[DFT (r2SCAN)] monoclinic Zr2Ir4SnSi (space group C2/m, #12), 2:2 superlattice: average distance from Si to its 9 nearest neighbors = 2.669 Å, average distance from Sn to its 9 nearest neighbors = 2.786 Å